DFT (LDA) predicts that VNi (#123) has an elastic Debye temperature of 514.7 K.